Calculated properties

Compound & Space group & Theory & Result \\
\hline
Ti$_{2}$W$_{3}$ & #69 & DFT (PBEsol) & cell volume 313.9 Å³; number of formula units Z 4 \\
Br$_{4}$Li$_{2}$Zn & #111 & SG4 & cell volume 191.1 Å³; number of atoms in the cell 7; volume per atom 27.31 Å³ \\
GeNb$_{2}$Si$_{3}$Zr$_{2}$ & #6 & PET-MAD-S 1.6 (machine-learned potential) & cell volume (8 atoms) 133.2 Å³; volume per atom 16.65 Å³ \\
O$_{5}$PmScSi & #2 & r2SCAN meta-GGA & cell volume (Z = 4) 393.9 Å³ \\
NiS$_{5}$Ta$_{2}$ & #63 & optB86b-vdW & cell volume 622.7 Å³; number of atoms in the cell 32 \\
Bi$_{2}$O$_{5}$V & #107 & r2SCAN+U+rVV10 & cell volume (Z = 2) 221.3 Å³ \\
B2 TiZn & - & revPBE & cell volume (2 atoms) 31.53 Å³ \\
CSi$_{3}$ & #156 & HSE06 hybrid DFT & cell volume 176.4 Å³; number of atoms in the cell 12; volume per atom 14.70 Å³ \\
TiGeTe6 & C2/m & r2SCAN+rVV10 & cell volume 952.6 Å³; number of atoms in the cell 32 \\
AsBGa$_{2}$P$_{2}$ & #119 & MACE-MPA-0 (machine-learned potential) & cell volume (12 atoms) 217.6 Å³ \\
hexagonal GeO$_{2}$ & - & DFT (PBE) & cell volume 129.3 Å³; number of atoms in the cell 9 \\
Na$_{2}$S & #136 & DFT-LDA & cell volume 154.6 Å³; number of atoms in the cell 6 \\
CoGa2 & P4/mmm & r2SCAN+rVV10 & cell volume (3 atoms) 43.38 Å³ \\
Al$_{3}$Ca$_{3}$Co$_{2}$CuSr$_{3}$ & #8 & DFT (PBEsol) & cell volume 696.9 Å³; number of formula units Z 2 \\
TaNiSi & F-43m & DFT (PBE) & cell volume (Z = 4) 182.0 Å³ \\
MgYCu4 & F-43m & HSE06 hybrid DFT & cell volume 381.6 Å³; number of formula units Z 4 \\